Computed values

crystal  space group  theory  result
Na2Y(CO3)F3  Pbca  r²SCAN  field gradient Vzz (Y) 3.13 ×10²¹ V/m²; field gradient's asymmetry (Y) 0.64; field gradient Vzz (C) 3.00 ×10²¹ V/m²; field gradient's asymmetry (C) 0.32
Na2Tl(CO3)(PO4)  P21/m  r²SCAN  field gradient Vzz (C) 3.05 ×10²¹ V/m²; field gradient's asymmetry (C) 0.41; field gradient Vzz (P) 1.04 ×10²¹ V/m²; field gradient's asymmetry (P) 0.74
Sr4Ca3MnO8  R-3m  r2SCAN+U  field gradient Vzz (Ca) 1.50 ×10²¹ V/m²; field gradient's asymmetry (Ca) 0.27; quadrupole coupling size (Ca) 1.48 MHz; highest NQR line (Ca) 0.315 MHz; field gradient Vzz (Mn) 0.95 ×10²¹ V/m²; field gradient's asymmetry (Mn) 0.00
GaNb2S4  Imm2  r²SCAN  field gradient Vzz (Ga) 1.66 ×10²¹ V/m²; field gradient's asymmetry (Ga) 0.96; quadrupole coupling size (Ga) 6.85 MHz; highest NQR line (Ga) 3.91 MHz; field gradient Vzz (Nb) -4.32 ×10²¹ V/m²; field gradient's asymmetry (Nb) 0.03
Ca3YAg4  P4/mmm  r²SCAN  field gradient Vzz (Y) 1.27 ×10²¹ V/m²; field gradient's asymmetry (Y) 0.00
CaRu2O6  P-31m  r²SCAN  field gradient Vzz (Ca) -0.199 ×10²¹ V/m²; field gradient's asymmetry (Ca) 0.00; quadrupole coupling size (Ca) 0.197 MHz; highest NQR line (Ca) 0.042 MHz; field gradient Vzz (Ru) 4.28 ×10²¹ V/m²; field gradient's asymmetry (Ru) 0.00
Zr2Ag4Zn3  Fmmm  r²SCAN  field gradient Vzz (Zr) 2.99 ×10²¹ V/m²; field gradient's asymmetry (Zr) 0.95; quadrupole coupling size (Zr) 12.7 MHz; highest NQR line (Zr) 3.39 MHz; field gradient Vzz (Ag) 5.14 ×10²¹ V/m²; field gradient's asymmetry (Ag) 0.69
CaPd4In6  I-42m  r²SCAN  field gradient Vzz (Ca) 2.40 ×10²¹ V/m²; field gradient's asymmetry (Ca) 0.00; quadrupole coupling size (Ca) 2.37 MHz; highest NQR line (Ca) 0.507 MHz; field gradient Vzz (Pd) 4.50 ×10²¹ V/m²; field gradient's asymmetry (Pd) 0.72
CaMg2Pd2  I4/mmm  r²SCAN  field gradient Vzz (Ca) 2.18 ×10²¹ V/m²; field gradient's asymmetry (Ca) 0.00; quadrupole coupling size (Ca) 2.15 MHz; highest NQR line (Ca) 0.461 MHz; field gradient Vzz (Mg) 0.22 ×10²¹ V/m²; field gradient's asymmetry (Mg) 0.00
Cs6SBr4  R-3c  r2SCAN+rVV10  field gradient Vzz (Cs) -8.10 ×10²¹ V/m²; field gradient's asymmetry (Cs) 0.43; quadrupole coupling size (Cs) 0.672 MHz; highest NQR line (Cs) 0.141 MHz; field gradient Vzz (S) -0.116 ×10²¹ V/m²; field gradient's asymmetry (S) 0.00
CsRb2Au3  P4/mmm  r²SCAN  field gradient Vzz (Cs) -2.09 ×10²¹ V/m²; field gradient's asymmetry (Cs) 0.00; quadrupole coupling size (Cs) 0.174 MHz; highest NQR line (Cs) 0.037 MHz; field gradient Vzz (Rb) 0.67 ×10²¹ V/m²; field gradient's asymmetry (Rb) 0.00
V4NiGeC2  P-6m2  r²SCAN  field gradient Vzz (Ni) -0.46 ×10²¹ V/m²; field gradient's asymmetry (Ni) 0.00; quadrupole coupling size (Ni) 1.81 MHz; highest NQR line (Ni) 0.903 MHz; field gradient Vzz (Ge) -19.2 ×10²¹ V/m²; field gradient's asymmetry (Ge) 0.00
Zr6RhAu5  C2/m  r²SCAN  field gradient Vzz (Rh) -7.48 ×10²¹ V/m²; field gradient's asymmetry (Rh) 0.47
Ag3(AsF6)Br2  C2/m  r²SCAN  field gradient Vzz (As) -0.98 ×10²¹ V/m²; field gradient's asymmetry (As) 0.71; quadrupole coupling size (As) 7.37 MHz; highest NQR line (As) 3.98 MHz; field gradient Vzz (Br) 15.5 ×10²¹ V/m²; field gradient's asymmetry (Br) 0.32
La5BiTe5  C2/m  r2SCAN+rVV10  field gradient Vzz (Bi) 3.10 ×10²¹ V/m²; field gradient's asymmetry (Bi) 0.58; quadrupole coupling size (Bi) 31.7 MHz; highest NQR line (Bi) 5.13 MHz
LaYIrGa  Amm2  r²SCAN  field gradient Vzz (Ga) 2.42 ×10²¹ V/m²; field gradient's asymmetry (Ga) 0.38; quadrupole coupling size (Ga) 10.0 MHz; highest NQR line (Ga) 5.13 MHz
CePd2Si2  I4/mmm  r²SCAN  field gradient Vzz (Pd) 1.03 ×10²¹ V/m²; field gradient's asymmetry (Pd) 0.02; quadrupole coupling size (Pd) 16.5 MHz; highest NQR line (Pd) 4.94 MHz; field gradient Vzz (Si) 1.24 ×10²¹ V/m²; field gradient's asymmetry (Si) 0.01
La2HfN2Te2  I4/mmm  r²SCAN  field gradient Vzz (La) 8.06 ×10²¹ V/m²; field gradient's asymmetry (La) 0.00; quadrupole coupling size (La) 40.1 MHz; highest NQR line (La) 8.60 MHz; field gradient Vzz (Hf) 64.9 ×10²¹ V/m²; field gradient's asymmetry (Hf) 0.00
K2Y2TeS6  C2/m  r2SCAN+rVV10  field gradient Vzz (Te) -5.31 ×10²¹ V/m²; field gradient's asymmetry (Te) 0.45
Y3Ru2Sn7  Cmmm  r²SCAN  field gradient Vzz (Ru) -2.15 ×10²¹ V/m²; field gradient's asymmetry (Ru) 0.03; quadrupole coupling size (Ru) 23.9 MHz; highest NQR line (Ru) 7.17 MHz
CaAu2F12  P-4m2  r2SCAN+rVV10  field gradient Vzz (Ca) -0.59 ×10²¹ V/m²; field gradient's asymmetry (Ca) 0.00; quadrupole coupling size (Ca) 0.580 MHz; highest NQR line (Ca) 0.124 MHz
TiV2Ga2  P4/mbm  r²SCAN  field gradient Vzz (Ti) 0.70 ×10²¹ V/m²; field gradient's asymmetry (Ti) 0.00; quadrupole coupling size (Ti) 4.18 MHz; highest NQR line (Ti) 0.896 MHz; field gradient Vzz (V) -1.82 ×10²¹ V/m²; field gradient's asymmetry (V) 0.32
NiGeTeO6  P-31c  r2SCAN+U  field gradient Vzz (Ni) -0.45 ×10²¹ V/m²; field gradient's asymmetry (Ni) 0.00; quadrupole coupling size (Ni) 1.76 MHz; highest NQR line (Ni) 0.881 MHz; field gradient Vzz (Ge) 2.39 ×10²¹ V/m²; field gradient's asymmetry (Ge) 0.00
BiFe(AsO4)2  I-4m2  r2SCAN+U  field gradient Vzz (Bi) -5.76 ×10²¹ V/m²; field gradient's asymmetry (Bi) 0.00; quadrupole coupling size (Bi) 58.8 MHz; highest NQR line (Bi) 9.80 MHz; field gradient Vzz (Fe) -3.69 ×10²¹ V/m²; field gradient's asymmetry (Fe) 0.01
La2MgCu  P4/mmm  r²SCAN  field gradient Vzz (La) 3.22 ×10²¹ V/m²; field gradient's asymmetry (La) 0.00; quadrupole coupling size (La) 16.0 MHz; highest NQR line (La) 3.43 MHz; field gradient Vzz (Mg) 0.13 ×10²¹ V/m²; field gradient's asymmetry (Mg) 0.00
dhcp FeH  -  r²SCAN  field gradient Vzz (H) 0.03 ×10²¹ V/m²
BaLa2Zn3  P4/mmm  r²SCAN  field gradient Vzz (Ba) -8.49 ×10²¹ V/m²; field gradient's asymmetry (Ba) 0.00; quadrupole coupling size (Ba) 48.5 MHz; highest NQR line (Ba) 24.2 MHz; field gradient Vzz (La) 5.07 ×10²¹ V/m²; field gradient's asymmetry (La) 0.00
La2Sc3  R-3m  r²SCAN  field gradient Vzz (La) -5.37 ×10²¹ V/m²; field gradient's asymmetry (La) 0.00; quadrupole coupling size (La) 26.8 MHz; highest NQR line (La) 5.74 MHz
LaCuTe2  P-42_1m  r2SCAN+rVV10  field gradient Vzz (Cu) 2.62 ×10²¹ V/m²; field gradient's asymmetry (Cu) 0.00; quadrupole coupling size (Cu) 13.9 MHz; highest NQR line (Cu) 6.96 MHz; field gradient Vzz (La) 6.54 ×10²¹ V/m²; field gradient's asymmetry (La) 0.79
Sc2Ta  C2/m  r²SCAN  field gradient Vzz (Ta) -10.2 ×10²¹ V/m²; field gradient's asymmetry (Ta) 0.44; quadrupole coupling size (Ta) 785 MHz; highest NQR line (Ta) 165 MHz
V2GaC  P63/mmc  r²SCAN  field gradient Vzz (V) 1.21 ×10²¹ V/m²; field gradient's asymmetry (V) 0.00; quadrupole coupling size (V) 1.52 MHz; highest NQR line (V) 0.325 MHz; field gradient Vzz (Ga) -12.8 ×10²¹ V/m²; field gradient's asymmetry (Ga) 0.00
TlCr(SeO4)2  P-3  r²SCAN  field gradient Vzz (Tl) 7.28 ×10²¹ V/m²; field gradient's asymmetry (Tl) 0.00; field gradient Vzz (Cr) -1.18 ×10²¹ V/m²; field gradient's asymmetry (Cr) 0.03; quadrupole coupling size (Cr) 4.27 MHz; highest NQR line (Cr) 2.13 MHz